According to r2SCAN meta-GGA, YCuSb2 [P4/nmm] has an energy above the convex hull of 0.0 meV/atom, an E$_{coh}$ of 3.98 eV atom⁻¹, a total density of states (TDOS) at E$_F$ of 0.30 per eV per atom, a γ$_{band}$ of 2.84 mJ/(mol K²), a volumetric mass density of 7.19 g/cm³ and a heat of formation with spin-orbit effects included of -0.700 eV atom⁻¹. At the r2SCAN, harmonic, at constant volume level, ZrNb$_7$ [Im$\bar{3}$m] shows a C$_v$ (r2SCAN, harmonic, T = 298 K) of 192.8 J/(mol K). According to r2SCAN meta-GGA, CrCoPt$_2$ [I4/mmm] has an energy above the convex hull of 58 meV/atom, an E$_{coh}$ of 5.16 eV atom⁻¹, a total density of states (TDOS) at E$_F$ of 0.87 per eV per atom, a γ$_{band}$ of 8.20 mJ/(mol K²), a volumetric mass density of 15.01 g/cm³ and a heat of formation with spin-orbit effects included of -0.254 eV atom⁻¹. According to r2SCAN meta-GGA, Ba$_2$PtZn$_3$Sn$_4$ [P$\bar{4}$m2] has an energy above the convex hull of 65 meV/atom, an E$_{coh}$ of 3.25 eV atom⁻¹, a total density of states (TDOS) at E$_F$ of 0.40 per eV per atom, a γ$_{band}$ of 9.5 mJ/(mol K²), a volumetric mass density of 7.49 g/cm³ and a heat of formation with spin-orbit effects included of -0.521 eV atom⁻¹. According to r2SCAN meta-GGA, Pd4Sn3Si [Pm] has an energy above the convex hull of 35 meV/atom, an E$_{coh}$ of 4.33 eV atom⁻¹, a total density of states (TDOS) at E$_F$ of 0.26 per eV per atom, a γ$_{band}$ of 4.88 mJ/(mol K²), a volumetric mass density of 9.15 g/cm³ and a heat of formation with spin-orbit effects included of -0.468 eV atom⁻¹. According to r2SCAN meta-GGA, Hf$_2$FeCo$_2$ [Immm] has an energy above the convex hull of 126 meV/atom, an E$_{coh}$ of 5.60 eV atom⁻¹, a total density of states (TDOS) at E$_F$ of 0.78 per eV per atom, a γ$_{band}$ of 9.20 mJ/(mol K²), a volumetric mass density of 11.63 g/cm³ and a heat of formation with spin-orbit effects included of -0.235 eV atom⁻¹. At the r2SCAN meta-GGA level, Ag$_6$Mo$_2$O$_7$ClF$_3$ [P3m1] shows an entropy of lattice vibrations at 50 K of 114 J/(mol K), an entropy of lattice vibrations at 100 K of 256 J/(mol K), an entropy of lattice vibrations at 200 K of 471 J/(mol K), an entropy of lattice vibrations at 298 K of 623 J/(mol K), an entropy of lattice vibrations at 600 K of 923 J/(mol K) and an entropy of lattice vibrations at 1000 K of 1159 J/(mol K). According to r2SCAN meta-GGA, Co$_3$Ir$_2$ [P2/c] has an energy above the convex hull of 72 meV/atom, an E$_{coh}$ of 5.61 eV atom⁻¹, a total density of states (TDOS) at E$_F$ of 0.86 per eV per atom, a γ$_{band}$ of 10.20 mJ/(mol K²), a volumetric mass density of 14.89 g/cm³ and a heat of formation with spin-orbit effects included of 0.066 eV atom⁻¹. According to r2SCAN meta-GGA, La$_6$MgIn [P4/mmm] has an energy above the convex hull of 94 meV/atom, an E$_{coh}$ of 3.60 eV atom⁻¹, a total density of states (TDOS) at E$_F$ of 1.20 per eV per atom, a γ$_{band}$ of 22.72 mJ/(mol K²) and a volumetric mass density of 6.04 g/cm³. According to r2SCAN meta-GGA, Sr$_2$MnPt$_4$Sn$_3$ [P$\bar{4}$m2] has an energy above the convex hull of 43 meV/atom, an E$_{coh}$ of 4.75 eV atom⁻¹, a total density of states (TDOS) at E$_F$ of 0.43 per eV per atom, a γ$_{band}$ of 10.2 mJ/(mol K²), a volumetric mass density of 10.04 g/cm³ and a heat of formation with spin-orbit effects included of -0.789 eV atom⁻¹. According to r2SCAN meta-GGA, SrNi$_3$ [Pmmn] has an energy above the convex hull of 33 meV/atom, an E$_{coh}$ of 3.94 eV atom⁻¹, a total density of states (TDOS) at E$_F$ of 0.68 per eV per atom, a γ$_{band}$ of 6.40 mJ/(mol K²) and a volumetric mass density of 6.02 g/cm³. According to r2SCAN meta-GGA, ZrNbSb [I4/mmm] has an energy above the convex hull of 0.0 meV/atom, an E$_{coh}$ of 5.52 eV atom⁻¹, a total density of states (TDOS) at E$_F$ of 0.58 per eV per atom, a γ$_{band}$ of 4.08 mJ/(mol K²), a volumetric mass density of 7.99 g/cm³ and a heat of formation with spin-orbit effects included of -0.627 eV atom⁻¹.